DFT results

| Compound | Symmetry | Method | Remark | Total magnetic moment [μB per formula unit] |
|---|---|---|---|---|
| CMnRe3 | P3m1 | r2SCAN | - | 0.00 |
| Nb3O2Cl5 | Pnnm | r2SCAN+rVV10 | - | 0.00 |
| Cr3H8Ta | Pm-3m | r2SCAN | - | 9.20 |
| Ag8Hg16In7IrSe32 | P1 | r2SCAN+rVV10 | - | 0.00 |
| MoWCo4 | F-43m | r2SCAN | doubtful; another spin order may be lower | 7.19 |
| Mn2NaP2Rb | P4mm | r2SCAN | - | 0.00 |
| Ac2CCl2 | R-3m | r2SCAN+D4 | - | 0.00 |
| Mn3O5 | P-1 | r2SCAN+U | the magnetic order is undecided | 11.00 |
| cubic F2Sr | - | PBE | - | 0.00 |
| Al4FeMn4Ni4Ru3 | P-43m | BEEF-vdW | another spin order may be lower | 16.03 |
| LiLaSe2 | R-3m | r2SCAN | - | 0.00 |
| AuFeY2 | P4/mmm | WC | doubtful; other calculations of this phase find no net moment | 1.12 |
| Ir3NiRh2Ta2 | P-4m2 | r2SCAN | - | 0.00 |
| ClNbO2 | P21/m | optB86b-vdW | - | 0.00 |
| Fe2GaMn | P4/mmm | r2SCAN | - | 8.15 |
| Zn2SnS4 | I-42m | r2SCAN | - | 0.00 |
| As3In5Se3 | Pmm2 | r2SCAN | - | 0.00 |
| CdCr2O6Sn | R3 | PBEsol | other calculations of this phase find no net moment | 6.0 |
| Y4In2O | I4/mmm | r2SCAN+rVV10 | - | 0.00 |
| Li4Pd3Ga | Im-3m | r2SCAN | - | 0.00 |
| ZrAgSb2 | Pmmn | r2SCAN | - | 0.00 |
| Pt9Cu3B5 | P-62m | r2SCAN | - | 0.00 |
| FKO6Te3 | R-3 | r2SCAN | - | 0.00 |
| AgF12Li3Mn2 | P-3 | PBE+U | another spin order may be lower | 5.99 |